OsSbP in Pmn21
functional: r²SCAN
unit cell volume: 108.4 Å³
number of formula units Z: 2

HfSb in #198
functional: GGA-PBEsol
unit cell volume (Z = 4): 172.0 Å³
volume per atom: 21.50 Å³